DFT results

Q: What does r2SCAN+U and HSE06 give for NaVO(PO4) (P21/c)?
A: The electronic contribution to the dielectric constant is 3.43, the phonon contribution to the static permittivity is 7.69, the index of refraction is 1.85, the birefringence is 0.190, the below-gap reflectance is 0.089 and the electronic polarisability is 9.40 Å³ per formula unit.

Q: What does HSE06 give for CsSmGeS4 (P212121)?
A: The electronic contribution to the dielectric constant is 4.36, the index of refraction is 2.09, the birefringence is 0.217, the below-gap reflectance is 0.124 and the electronic polarisability is 24.4 Å³ per formula unit.

Q: What does r2SCAN give for brannerite-type V2MgO6 (C2/m, #12)?
A: The electronic contribution to the dielectric constant is 4.67, the phonon contribution to the static permittivity is 9.49, the index of refraction is 2.16, the birefringence is 0.375, the below-gap reflectance is 0.135 and the electronic polarisability is 13.3 Å³ per formula unit.

Task: estimate the HSE06 result for Pb2BO3Br (P321, #150).
Answer: electronic contribution to the dielectric constant 3.85, index of refraction 1.96, birefringence 0.003, below-gap reflectance 0.106 and electronic polarisability 17.0 Å³ per formula unit

Task: estimate the HSE06 result for CaV4O8 (Cm).
Answer: electronic contribution to the dielectric constant 6.44, index of refraction 2.54, birefringence 0.398, below-gap reflectance 0.189 and electronic polarisability 22.4 Å³ per formula unit

Q: What does r2SCAN give for AuLaBa2O6 (Fm-3m, #225) (remark: has imaginary modes)?
A: The electronic contribution to the dielectric constant is 5.51, the index of refraction is 2.35, the birefringence is 0.000, the below-gap reflectance is 0.162, the electronic polarisability is 22.8 Å³ per formula unit and the maximum polar-mode LO frequency ω_LO is 705 cm^-1.

Task: estimate the HSE06 result for IrBiSr2O6 (R-3, #148).
Answer: electronic contribution to the dielectric constant 7.92, index of refraction 2.81, birefringence 0.054, below-gap reflectance 0.226 and electronic polarisability 23.8 Å³ per formula unit

Q: What does HSE06 give for MgNaF3 (Pnma, #62)?
A: The electronic contribution to the dielectric constant is 1.87, the index of refraction is 1.37, the birefringence is 0.001, the below-gap reflectance is 0.024 and the electronic polarisability is 2.98 Å³ per formula unit.
When it is measured, the refractive index is 1.364 (neighborite, at 589 nm, mean, nearly isotropic) and the size of the birefringence is 0.003 (neighborite, at 589 nm).